Calculated properties

[Boltzmann equation in the hybrid HSE06] MgHg3S4 (P-43m, #215), temperature: 300: mean lattice thermal conductivity at 300 K by the Boltzmann equation in HSE06 = 1.25 W/(m K), lattice thermal conductivity in its worst direction at 300 K by the Boltzmann equation in HSE06 = 1.25 W/(m K), ratio of the best direction's lattice thermal conductivity to the worst's at 300 K by the Boltzmann equation in HSE06 = 1.00, mean width of the phonons, as a share of their frequency, at 300 K by the Boltzmann equation in HSE06 = 4.52 %, share of the lattice thermal conductivity that is tunnelling between modes at 300 K by the Boltzmann equation in HSE06 = 13.02 %
[Boltzmann equation in the hybrid HSE06] FeVO4 (Cmcm), temperature: 300 (remark: without scattering by spins): mean lattice thermal conductivity at 300 K by the Boltzmann equation in HSE06 = 8.11 W/(m K), lattice thermal conductivity in its worst direction at 300 K by the Boltzmann equation in HSE06 = 6.88 W/(m K), ratio of the best direction's lattice thermal conductivity to the worst's at 300 K by the Boltzmann equation in HSE06 = 1.44
[Boltzmann equation in the hybrid HSE06] HfSnO4 (Cmmm, #65), temperature: 300, grain: 20: mean lattice thermal conductivity at 300 K by the Boltzmann equation in HSE06 = 33.68 W/(m K), lattice thermal conductivity in its worst direction at 300 K by the Boltzmann equation in HSE06 = 25.49 W/(m K), ratio of the best direction's lattice thermal conductivity to the worst's at 300 K by the Boltzmann equation in HSE06 = 1.88, mean width of the phonons, as a share of their frequency, at 300 K by the Boltzmann equation in HSE06 = 1.03 %, share of the lattice thermal conductivity that is tunnelling between modes at 300 K by the Boltzmann equation in HSE06 = 0.95 %, mean lattice thermal conductivity in HSE06 at 300 K in grains of 20 nm = 9.7 W/(m K)
[Boltzmann equation in the hybrid HSE06] GaAlAsP (R3m), temperature: 300: mean lattice thermal conductivity at 300 K by the Boltzmann equation in HSE06 = 48.19 W/(m K), lattice thermal conductivity in HSE06 at 300 K in the worst direction = 39.99 W/(m K), ratio of the lattice thermal conductivity in HSE06 at 300 K in the best direction to that in the worst = 1.31, mean width of the phonons, as a share of their frequency, in HSE06 at 300 K = 0.4 %, share of the lattice thermal conductivity that is tunnelling between modes at 300 K by the Boltzmann equation in HSE06 = 0.19 %